Calculated properties

Compound, Space group, System, Functional, Remark, Result
NdSeF, P4/nmm, electrons, HSE06 hybrid DFT, -, Seebeck coefficient at 600 K and a carrier concentration of 1e+18 cm⁻³ -471 μV K⁻¹; Seebeck coefficient at 600 K and a carrier concentration of 1e+19 cm⁻³ -276 μV K⁻¹; Seebeck coefficient at 600 K and a carrier concentration of 1e+20 cm⁻³ -108 μV K⁻¹
Zr6RuSb2, #189, -, r2SCAN meta-GGA, -, zirconium 4d density of states at the Fermi energy per eV per zirconium atom 1.08; ruthenium 4d density of states at the Fermi energy per eV per ruthenium atom 0.84; antimony 5s density of states at the Fermi energy per eV per antimony atom 0.009; antimony 5p density of states at the Fermi energy per eV per antimony atom 0.087
EuAuP, I-4m2, -, PET-OMat-S (machine-learned potential), -, E_f -0.9 eV atom⁻¹
Sc2IrGe2, #12, -, r2SCAN meta-GGA, -, B0 120 GPa
WFe3, #221, -, r2SCAN meta-GGA, -, net magnetic moment μ 1.0 μ_B/atom
MgZnW2N4, #164, -, r2SCAN shifted to the HSE06 gap, -, refractive index n (λ → ∞) 3.14; ε_inf 9.89; n at 589 nm 3.43; optical birefringence (λ → ∞) 0.525; birefringence (λ = 589 nm) 0.747; direct optical absorption onset E_onset at 1 μm⁻¹ 2.70 eV
Mg2As2O5, #2, -, r2SCAN meta-GGA, -, distance to the convex hull 0.0 meV per atom; cohesive energy per atom 4.69 eV atom⁻¹; density 3.92 g/cm^3
LiSn2SeS3, #166, -, r2SCAN meta-GGA, -, cell volume per atom 23 Å³ per atom
PdAgSb4, #123, -, PBEsol+DMFT, -, maximum long-time d-shell magnetic moment in the paramagnetic phase 0.000 μB; max. instantaneous d moment 0.732 μB; quasiparticle mass enhancement 1.005
Zr2FeCo, #225, -, r2SCAN meta-GGA, -, net magnetic moment μ 0.3 μ_B/atom
Ba2Lu2O5, #123, -, r2SCAN meta-GGA, -, electron band mass 0.71 m_0
MgHf5N6, #12, -, DFT (PBEsol), -, B0 261 GPa
TiTc(100)/Cr3C2(001), -, -, r2SCAN+rVV10, -, interface separation energy 5.05 J m-2; shortest film–substrate distance 2.17 Å; V_CPD -0.575 eV
PdSb2S4, P21/c, -, r2SCAN+rVV10, -, ∂Eg/∂p -105 meV/GPa; computed slope of Eg versus the natural logarithm of volume 2.97 eV; computed rate of change of the minimum vertical gap with the natural logarithm of volume 3.84 eV; bulk modulus of elasticity 28.4 GPa
La4N2Te3, #12, -, r2SCAN+rVV10, -, elastic stiffness constant C46 4.8 GPa
orthorhombic perovskite SZO, #62, "(001)-oriented surface, outermost layer 2 O, subsurface O", r2SCAN meta-GGA, -, outward relaxation of surface O atoms relative to the slab center -0.33 Å
SrPb3S4, Cmmm, -, r2SCAN+rVV10 shifted to the HSE06 gap, -, "computed offset of the absorption onset above the band gap 0.26 eV; direct optical absorption onset E_onset at 10 μm⁻¹ 2.35 eV; linear absorption coefficient (direct transitions, 589 nm) 6.2 per μm; ideal solar cell efficiency for a 0.5 μm thick absorber with direct absorption only 26.9 %"
Ba7Ca2, #162, -, r2SCAN meta-GGA, -, number of 5p electrons per barium atom in filled states 6.0; occupied Ba 5p band center relative to the Fermi level -14.64 eV
La2InSi, #225, -, HSE06 hybrid DFT, doubtful: it includes the strain energy of another functional's geometry, E_f -0.5 eV atom⁻¹
Ti13Sn3, Amm2, -, r2SCAN meta-GGA, -, number of 3d electrons per titanium atom in filled states 2.9; occupied Ti 3d band center relative to the Fermi level -1.24 eV; number of 5s electrons per tin atom in filled states 1.4; occupied Sn 5s band center relative to the Fermi level -8.27 eV; number of 5p electrons per tin atom in filled states 3.3; occupied Sn 5p band center relative to the Fermi level -3.13 eV
ZrRhGe, Pnma, -, r2SCAN meta-GGA, -, "Drude plasma frequency in the a direction 2.6 eV; plasma energy ħω_p in the b direction 3.2 eV; ħω_p,c 3.4 eV"
CuZn2InSe4, #121, -, r2SCAN meta-GGA, -, average energy of the polar longitudinal-optic modes 27 meV
SrNb2Ir2, I4/mmm, -, r2SCAN meta-GGA, -, product of resistivity and electron mean free path along the least favourable axis 24.5 ×10⁻¹⁶ Ω m²
HgP2, P43212, "Ge on P's site, site 8b at 0.19 0.71 0.43", r2SCAN with HSE06 band edges, -, number of unpaired electrons in the 0 charge state 1; number of unpaired electrons in the -1 charge state 0.00
Tl2CrUCl8, #2, -, r2SCAN+U+rVV10 shifted to the HSE06 gap, -, n(589 nm) at 29° from the a axis 1.85; refractive index n at 43° from [010] (λ = 589 nm) 1.94; 589 nm refractive index for polarization 9° off the c-axis 2.05
tetragonal arsenic(V) oxide, -, "chromium replacing arsenic (Cr_As), 4a (0.72, 0.72, 0)", r2SCAN with HSE06 band edges, -, emission FWHM at 300 K for hole capture in charge state 0 0.69 eV
LaNiSb, #109, -, r2SCAN meta-GGA, -, average interband ε₂ between 800 and 2500 nm 22
Sc4CPS2, #10, -, r2SCAN meta-GGA, -, EFG tensor eigenvalue Vzz for C -0.11 ×10²¹ V/m²; EFG asymmetry parameter η at the C site 0.98; EFG tensor eigenvalue Vzz for P -0.42 ×10²¹ V/m²; EFG asymmetry parameter η at the P site 0.85
YIrP2, #119, in the YNiP2 lattice, DFT-LDA, -, electronic density of states near the Fermi level (within about 0.2 eV) 0.445 states/eV per atom; average electron speed at the Fermi level 4.607 10⁵ m/s
Mn3CoAs3, #62, (010)-oriented surface, r2SCAN meta-GGA, -, work function 3.6 eV
yttrium(III) selenide, #167, in the La2Se3 lattice, r2SCAN meta-GGA, without LO-TO splitting, ω_max(Γ) 179 1/cm
BaCaCu2, #38, -, r2SCAN meta-GGA, -, barium 5d density of states at the Fermi energy per eV per barium atom 1.05; calcium 3d density of states at the Fermi energy per eV per calcium atom 0.42; copper 3d density of states at the Fermi energy per eV per copper atom 0.062